Calculated properties

r2SCAN predicts that Na2 S5 Si2 (No. 63) has a C_V,m at 50 K of 58.5 J/(mol K), a C_V,m at 100 K of 113.4 J/(mol K), a C_V,m at 200 K of 168.3 J/(mol K), a C_V,m at 298 K of 192.6 J/(mol K), a C_V,m at 600 K of 215.1 J/(mol K) and a C_V,m at 1000 K of 220.5 J/(mol K).

r2SCAN gives B6 Ba3 H2 O13 (No. 7) a C_V,m at 50 K of 67 J/(mol K), a C_V,m at 100 K of 139 J/(mol K), a C_V,m at 200 K of 247 J/(mol K), a C_V,m at 298 K of 331 J/(mol K), a C_V,m at 600 K of 475 J/(mol K) and a C_V,m at 1000 K of 540 J/(mol K).

r2SCAN gives As1 Nd1 O1 Zn1 (No. 129) a C_V,m at 50 K of 28.4 J/(mol K), a C_V,m at 100 K of 57.2 J/(mol K), a C_V,m at 200 K of 81.2 J/(mol K), a C_V,m at 298 K of 90.0 J/(mol K), a C_V,m at 600 K of 97.2 J/(mol K) and a C_V,m at 1000 K of 98.8 J/(mol K).

r2SCAN+rVV10 predicts that Hg1 Li1 O4 P1 (No. 113) has a C_V,m at 50 K of 28.7 J/(mol K), a C_V,m at 100 K of 55.3 J/(mol K), a C_V,m at 200 K of 94.5 J/(mol K), a C_V,m at 298 K of 119.7 J/(mol K), a C_V,m at 600 K of 154.0 J/(mol K) and a C_V,m at 1000 K of 165.9 J/(mol K).